When C15 HfZn2 (space group Fd-3m) is calculated with PBEsol, the cell volume is 378.3 Å³ and the number of atoms in the cell is 24.
We ran r²SCAN+rVV10 on C3H14F2N2O13S2U2 (space group No. 4) and found that its cell volume (76 atoms) is 773.7 Å³.
When Pb2SeTe (space group No. 123) is calculated with PBEsol, the cell volume (4 atoms) is 124.2 Å³.
When CdAuS2 (space group No. 12) is calculated with r2SCAN, the cell volume (Z = 4) is 358.9 Å³.